First-principles data

Within DFT (PBEsol), A15 Mo3Si (Pm-3n) is found to have a conventional cell volume (8 atoms) of 115.0 Å³.
Ni<sub>5</sub>Cu<sub>7</sub> (C2/m, #12) was studied in r2SCAN meta-GGA, where its unit cell volume (Z = 2) equals 263.5 Å³.
Sc<sub>2</sub>O (P-3m1, #164) was studied in PET-MAD-S 1.6 (machine-learned potential), where its unit-cell volume equals 46.04 Å³ and its number of atoms in the cell equals 3.
LaYW<sub>2</sub>N<sub>6</sub> (Amm2, #38) was studied in PET-OMAD-S+D3(BJ) (machine-learned potential), where its unit cell volume (Z = 2) equals 278.8 Å³.
ScZrGe<sub>3</sub> (Pmmn, #59) was studied in r2SCAN meta-GGA, where its unit cell volume (Z = 2) equals 186.1 Å³.
Tl<sub>2</sub>HfCl<sub>4</sub>Br<sub>2</sub> (C2/m, #12) was studied in PET-OMat-S (machine-learned potential), where its unit cell volume (18 atoms) equals 600.3 Å³ and its volume per atom equals 33.35 Å³.
Within r2SCAN meta-GGA, AcCo2Si2 (I4/mmm) is found to have a conventional cell volume (Z = 2) of 176.1 Å³.
Within r2SCAN meta-GGA, Nb2S2ICl (Imm2) is found to have a unit cell volume (24 atoms) of 563.3 Å³ and a volume per atom of 23.47 Å³.
TiPI (P3m1, #156) was studied in PBE+D3(BJ), where its cell volume equals 68.61 Å³ and its number of atoms in the cell equals 3.
Within RPBE, Ga<sub>3</sub>P<sub>2</sub>Sb (Imm2, #44) is found to have a unit cell volume (12 atoms) of 296.6 Å³.
BaAlF6 (Fm-3m) was studied in mBEEF, where its cell volume equals 676.4 Å³, its number of formula units Z equals 4 and its volume per atom equals 21.14 Å³.
Within r2SCAN+U, AgF₄Mn (I4₁md, #109) is found to have a cell volume V (24 atoms) of 342.7 Å³.
Na2Ag2Br3I (P4/mmm) was studied in DFT-LDA, where its cell volume (8 atoms) equals 192.6 Å³.
Ba<sub>6</sub>As<sub>3</sub>P (Cm, #8) was studied in DFT (PBEsol), where its unit cell volume equals 724.7 Å³ and its number of formula units Z equals 2.
Sr<sub>3</sub>SeTe<sub>2</sub> (Immm, #71) was studied in HSE06 hybrid DFT, where its cell volume (Z = 2) equals 423.2 Å³ and its volume per atom equals 35.27 Å³.
Within r2SCAN+rVV10, TiTaS4 (P312) is found to have a cell volume V (18 atoms) of 348.8 Å³ and a volume per atom of 19.38 Å³.